{"formula": "Y2MgMoO6", "sg": "P21/c", "xc": "r²SCAN", "unit cell volume (20 atoms) [Å³]": 233.0, "volume per atom [Å³]": 11.65}
{"formula": "CaLaAgS3", "sg": "Pnma", "xc": "r²SCAN", "unit cell volume (24 atoms) [Å³]": 549.6}